Calculated properties

Co₃La₂Sn₅ [Ibam] | r²SCAN | DOS at EF 0.54 per eV per atom
Al₁₀Au₅Gd₂Si₂ [I4/mmm] | r²SCAN | DOS at EF 0.25 per eV per atom
CPtSc₃ [Pm-3m] | r²SCAN | DOS at EF 0.81 per eV per atom
As₃Sr₄ [I-43d] | r2SCAN+rVV10 | DOS at EF 0.89 per eV per atom
Y3Ga4 [Cmcm] | r²SCAN | DOS at EF 0.50 per eV per atom
Cu₃Rh₄Sb [I4/mmm] | r²SCAN | DOS at EF 1.06 per eV per atom
In₂Mg₃Rh₃ [Pmmm] | r²SCAN | DOS at EF 0.30 per eV per atom
Ag₂AuLa₈ [C2/m] | r²SCAN | DOS at EF 0.93 per eV per atom
Ba₂Bi₃Zn₂ [Cmcm] | r2SCAN+rVV10 | DOS at EF 0.22 per eV per atom
HfNi₁₅Sb₄ [P4/mmm] | r²SCAN | DOS at EF 0.76 per eV per atom
Ni₁₂Si₃Ta [P4/mmm] | r²SCAN | DOS at EF 0.21 per eV per atom
AgAuNb2S4 [P-3m1] | r²SCAN | DOS at EF 0.064 per eV per atom